Simulation summary

tetragonal Mg2Ag9Ga in No. 123 / DFT (r2SCAN) / reflectance (450 nm): 53 % / reflectance (550 nm): 77 % / reflectance (633 nm): 88 % / reflectance (650 nm): 89 %
orthorhombic Zr5In2Ge2 in No. 64 / DFT (r2SCAN) / reflectance (450 nm): 47 % / reflectance (550 nm): 49 % / reflectance (633 nm): 49 % / reflectance (650 nm): 50 %
orthorhombic SrNi2Si2 in No. 70 / DFT (r2SCAN) / reflectance (450 nm): 41 % / reflectance (550 nm): 36 % / reflectance (633 nm): 52 % / reflectance (650 nm): 56 %
LaNi2Ir in R3m / DFT (r2SCAN) / reflectance (450 nm): 51 % / reflectance (550 nm): 55 % / reflectance (633 nm): 60 % / reflectance (650 nm): 61 %
orthorhombic Ag2ICl2 in No. 71 / r2SCAN+rVV10 / reflectance (450 nm): 8 % / reflectance (550 nm): 48 % / reflectance (633 nm): 57 % / reflectance (650 nm): 56 %
rhombohedral Y4Ru2Cu in No. 166 / DFT (r2SCAN) / reflectance (450 nm): 49 % / reflectance (550 nm): 56 % / reflectance (633 nm): 58 % / reflectance (650 nm): 58 %
orthorhombic Er2Ni2In in No. 65 / DFT (r2SCAN) / reflectance (450 nm): 49 % / reflectance (550 nm): 52 % / reflectance (633 nm): 59 % / reflectance (650 nm): 59 %
tetragonal In2Ga2Sn in No. 127 / DFT (r2SCAN) / reflectance (450 nm): 88 % / reflectance (550 nm): 87 % / reflectance (633 nm): 86 % / reflectance (650 nm): 86 %
Co5Pt4 in I4/mmm / DFT (r2SCAN) / reflectance (450 nm): 66 % / reflectance (550 nm): 68 % / reflectance (633 nm): 70 % / reflectance (650 nm): 70 %
Zr2C in P-3m1 / DFT (r2SCAN) / reflectance (450 nm): 35 % / reflectance (550 nm): 40 % / reflectance (633 nm): 47 % / reflectance (650 nm): 47 %
BaCaAu2In2 in P-3m1 / DFT (r2SCAN) / reflectance (450 nm): 54 % / reflectance (550 nm): 63 % / reflectance (633 nm): 56 % / reflectance (650 nm): 56 %
tetragonal Mn2AlB2 in No. 127 / DFT (r2SCAN) / reflectance (450 nm): 46 % / reflectance (550 nm): 53 % / reflectance (633 nm): 52 % / reflectance (650 nm): 51 %
PuAlSiH in P-6m2 / DFT (r2SCAN) / reflectance (450 nm): 48 % / reflectance (550 nm): 46 % / reflectance (633 nm): 43 % / reflectance (650 nm): 44 %
RuPdAl2 in P4/mmm / DFT (r2SCAN) / reflectance (450 nm): 44 % / reflectance (550 nm): 50 % / reflectance (633 nm): 54 % / reflectance (650 nm): 54 %
Hf3NiRhAuAl3 in P-6 / DFT (r2SCAN) / reflectance (450 nm): 51 % / reflectance (550 nm): 54 % / reflectance (633 nm): 57 % / reflectance (650 nm): 57 %
orthorhombic YZrCu4 in No. 47 / DFT (r2SCAN) / reflectance (450 nm): 44 % / reflectance (550 nm): 63 % / reflectance (633 nm): 73 % / reflectance (650 nm): 74 %
tetragonal Ca2Ni3PtSn4 in No. 115 / DFT (r2SCAN) / reflectance (450 nm): 42 % / reflectance (550 nm): 51 % / reflectance (633 nm): 61 % / reflectance (650 nm): 62 %
hexagonal CaMgGa4 in No. 187 / DFT (r2SCAN) / reflectance (450 nm): 69 % / reflectance (550 nm): 70 % / reflectance (633 nm): 63 % / reflectance (650 nm): 63 %
tetragonal YCuP2 in No. 129 / DFT (r2SCAN) / reflectance (450 nm): 36 % / reflectance (550 nm): 42 % / reflectance (633 nm): 44 % / reflectance (650 nm): 45 %
cubic MgNiRhSn in No. 216 / DFT (r2SCAN) / reflectance (450 nm): 38 % / reflectance (550 nm): 43 % / reflectance (633 nm): 46 % / reflectance (650 nm): 46 %
monoclinic Sc2Ga3Si2 in No. 12 / DFT (r2SCAN) / reflectance (450 nm): 61 % / reflectance (550 nm): 60 % / reflectance (633 nm): 60 % / reflectance (650 nm): 60 %
orthorhombic BaCaSn3 in No. 64 / DFT (r2SCAN) / reflectance (450 nm): 51 % / reflectance (550 nm): 53 % / reflectance (633 nm): 51 % / reflectance (650 nm): 51 %
Sc2MgIr4Ga in P4/mmm / DFT (r2SCAN) / reflectance (450 nm): 42 % / reflectance (550 nm): 58 % / reflectance (633 nm): 61 % / reflectance (650 nm): 61 %
SrCu4Sb2 in P42/mnm / DFT (r2SCAN) / reflectance (450 nm): 47 % / reflectance (550 nm): 50 % / reflectance (633 nm): 54 % / reflectance (650 nm): 54 %